DFT results

crystal	space group	method	ρ [g/cm3]	energy relative to the most stable decomposition products [meV per atom]	cohesive energy [eV/atom]	total density of states (TDOS) at EF [per eV per atom]
HfIn2SiTe	#129	r2SCAN+rVV10	8.13	75	4.31	0.28